rhombohedral InYSe3 in R-3, #148, neutral indium-site vacancy (V_In), relative to the pure elements, supercell of 30 atoms
functional: LDA
remark: doubtful: it includes the strain energy of another functional's geometry
formation energy: 4.5 eV

monoclinic CdAg2GeTe3Se in Cm, #8, (010) facet, top layer AgTe, then AgTe, from the bulk band edges
functional: r²SCAN+rVV10
surface ionization energy: 5.4 eV